Calculated properties

Compound	Space group	Functional	Cell volume V (12 atoms) [Å³]
Pb6S2SeTe3	Pmmm	r²SCAN	378.0